First-principles data

Al3PdSr [I4mm, tetragonal], +2.25% shear strain between [001] and [110] by LAK → electronic DOS in a window of about ±0.2 eV centered on the Fermi energy 0.406 states/eV per atom
AuCa2 [Cmce, orthorhombic], -0.5% uniaxial strain along [100] by r2SCAN+SOC → electronic DOS in a window of about ±0.2 eV centered on the Fermi energy 0.770 states/eV per atom
Fe2NiAs [I4/mmm] by HSE06 → electronic DOS in a window of about ±0.2 eV centered on the Fermi energy 0.223 states/eV per atom, spin polarization ratio near the Fermi energy -2.98 %, maximum site-projected spin moment 3.097 Bohr magnetons
Co6NiPt [C2/m, monoclinic] by r2SCAN → electronic DOS in a window of about ±0.2 eV centered on the Fermi energy 0.794 states/eV per atom, spin polarization ratio near the Fermi energy -67.57 %, maximum site-projected spin moment 2.004 Bohr magnetons
Pt2In3 [P-3m1], (0001) surface, 16.6 Å film by LDA → electronic DOS in a window of about ±0.2 eV centered on the Fermi energy 0.268 states/eV per atom
Co2NiSi3Ti3 [Cm, monoclinic] by GAM → electronic DOS in a window of about ±0.2 eV centered on the Fermi energy 0.590 states/eV per atom
Ga2Hf2La [I4/mmm, tetragonal] by AM05 → electronic DOS in a window of about ±0.2 eV centered on the Fermi energy 1.126 states/eV per atom
PdV [Pmma, orthorhombic] by optPBE-vdW → electronic DOS in a window of about ±0.2 eV centered on the Fermi energy 1.323 states/eV per atom, avg. Fermi velocity vF 2.610 10⁵ m/s
MoNb2Si6 [C222, orthorhombic] by r2SCAN → electronic DOS in a window of about ±0.2 eV centered on the Fermi energy 0.301 states/eV per atom, G_VRH 157.1 GPa, aggregate Young's modulus Y (VRH) 371.4 GPa, Poisson's ratio (Hill) 0.182, polycrystalline longitudinal sound velocity 8.292 km s⁻¹, polycrystalline shear wave velocity 5.168 km s⁻¹
Cu5Ni6Ta(001) surface [P2/m, monoclinic], 18.4 Å film by r2SCAN+rVV10 → electronic DOS in a window of about ±0.2 eV centered on the Fermi energy 0.551 states/eV per atom
Zr2NbTaN4 [Pmm2] by AM05 → electronic DOS in a window of about ±0.2 eV centered on the Fermi energy 0.415 states/eV per atom
CaAgZnSi2 [I-4m2], +1.5% biaxial strain in the (001) plane by OFR2 → electronic DOS in a window of about ±0.2 eV centered on the Fermi energy 0.209 states/eV per atom, total energy per atom referenced to zero strain 3.177 meV per atom, average in-plane normal stress (+ tensile, − compressive) 2.158 GPa
S2Zr5(001) surface [C2/c, monoclinic], 9.6 Å film by BEEF-vdW → electronic DOS in a window of about ±0.2 eV centered on the Fermi energy 1.004 states/eV per atom
NiSi3TaTi [Amm2, orthorhombic] by PBEsol → electronic DOS in a window of about ±0.2 eV centered on the Fermi energy 0.586 states/eV per atom
ordered In0.8Ga0.2As0.2Sb0.8 [R3m, rhombohedral], at 4.5 GPa by LDA → electronic DOS in a window of about ±0.2 eV centered on the Fermi energy 0.042 states/eV per atom
hexagonal tungsten monocarbide [P-6m2, hexagonal], -3% biaxial strain in the (11-20) plane by LDA (VWN) → electronic DOS in a window of about ±0.2 eV centered on the Fermi energy 0.158 states/eV per atom, avg. Fermi velocity vF 5.584 10⁵ m/s
ordered Ga0.5Al0.5As0.25Sb0.75 [P3m1, trigonal], +1% biaxial strain in the (11-20) plane by PBEsol → electronic DOS in a window of about ±0.2 eV centered on the Fermi energy 0.033 states/eV per atom, total energy per atom referenced to zero strain 1.909 meV per atom, average in-plane normal stress (+ tensile, − compressive) 1.116 GPa
dimolybdenum nitride [P6_3/mmc, hexagonal] by HSEsol → electronic DOS in a window of about ±0.2 eV centered on the Fermi energy 0.509 states/eV per atom
TaMo [Pmmm] by r2SCAN+SOC → electronic DOS in a window of about ±0.2 eV centered on the Fermi energy 0.617 states/eV per atom
AgAu4Ca2Sn3 [P-4m2, tetragonal], on the lattice of Sr2Au4AgSn3 by PBEsol+SOC → electronic DOS in a window of about ±0.2 eV centered on the Fermi energy 0.365 states/eV per atom
Mo3Ta3W2 [Immm, orthorhombic] by r2SCAN+SOC → electronic DOS in a window of about ±0.2 eV centered on the Fermi energy 0.453 states/eV per atom
Zr6C2B [P-31m], on the lattice of Zr6C2N by r2SCAN → electronic DOS in a window of about ±0.2 eV centered on the Fermi energy 0.672 states/eV per atom
Ge2Ti2VZr [P-4m2, tetragonal], -1.5% biaxial strain in the (001) plane, other dimensions held by PBEsol+SOC → electronic DOS in a window of about ±0.2 eV centered on the Fermi energy 0.857 states/eV per atom
C3NbSiW [P3m1, trigonal], +0.8% biaxial strain in the (10-10) plane by r2SCAN+SOC → electronic DOS in a window of about ±0.2 eV centered on the Fermi energy 0.407 states/eV per atom, total energy per atom referenced to zero strain 2.236 meV per atom, average in-plane normal stress (+ tensile, − compressive) 3.592 GPa